DFT results

- hexagonal Ni3CaSi2 [P6/mmm, No. 191]: r²SCAN density ρ 5.47 g/cm3, cohesive energy (E_coh) 4.82 eV atom⁻¹, N(E_F) 0.66 per eV per atom
- tetragonal neodymium oxide bromide [P4/nmm, No. 129]: r2SCAN+rVV10 density ρ 6.52 g/cm3, energy relative to competing phases -156 meV/atom